First-principles data

1. monoclinic BaSr3Ir2 [C2/m, monoclinic]: r2SCAN+rVV10 NN Ir–Ir separation 2.42 Å, Sr–Ir nearest-neighbor distance 2.97 Å, Ba–Ir nearest-neighbor distance 3.13 Å
2. triclinic Sr16Fe16O43 [P-1, triclinic]: r2SCAN+U Fe–O nearest-neighbor distance 1.82 Å, Sr–O nearest-neighbor distance 2.48 Å
3. monoclinic Ag2Pd3Se6 [C2/m, monoclinic]: r²SCAN Pd–Se nearest-neighbor distance 2.50 Å, Ag–Se nearest-neighbor distance 2.74 Å
4. SrCu2Ge [P63/mmc]: r²SCAN Cu–Ge nearest-neighbor distance 2.46 Å, Sr–Cu nearest-neighbor distance 3.05 Å